rhombohedral Cu3GeTa3O11 (No. 167), temperature: 300 by r²SCAN+U → largest principal value of the r2SCAN+U BTE lattice thermal conductivity tensor at 300 K 2.30 W/(m·K), r2SCAN+U BTE mean phonon thermal conductivity at 300 K neglecting phonon-isotope scattering 2.19 W/(m·K), relative weight of four-phonon processes in the scattering of heat-conducting phonons at 300 K (r2SCAN+U Boltzmann transport) 23.0 %, MFP above which phonons contribute half of κ_L at 300 K from the Boltzmann transport equation with r²SCAN+U 4.4 nm, r2SCAN+U phonon thermal conductivity in the a direction at 300 K from Boltzmann transport theory 2.12 W/(m·K), lattice thermal conductivity along the b axis at 300 K (BTE, r2SCAN+U) 2.12 W/(m·K)
tetragonal Ba3SrMo4O16 (No. 81), temperature: 300 by r²SCAN+U → largest principal value of the r2SCAN+U BTE lattice thermal conductivity tensor at 300 K 2.19 W/(m·K), r2SCAN+U BTE mean phonon thermal conductivity at 300 K neglecting phonon-isotope scattering 2.05 W/(m·K), relative weight of four-phonon processes in the scattering of heat-conducting phonons at 300 K (r2SCAN+U Boltzmann transport) 11.0 %, MFP above which phonons contribute half of κ_L at 300 K from the Boltzmann transport equation with r²SCAN+U 18.3 nm, r2SCAN+U phonon thermal conductivity in the a direction at 300 K from Boltzmann transport theory 2.19 W/(m·K), lattice thermal conductivity along the b axis at 300 K (BTE, r2SCAN+U) 2.19 W/(m·K)